Ru3CoNi4 (P4/mmm) by DFT (PBEsol) (remark: doubtful) → MCA energy (positive for easy-axis anisotropy) 0.017 meV per atom, E_MCA/V (easy axis positive) 0.229 MJ/m³